With r²SCAN, we obtain for Al2Y3Ca (Pmma) a ΔE_hull of 28 meV/atom, a cohesive energy per atom of 3.91 eV per atom, a total density of states (TDOS) at EF of 0.64 per eV per atom, a γ_band of 9.00 mJ/(mol K²) and a calculated density of 3.69 g/cm³.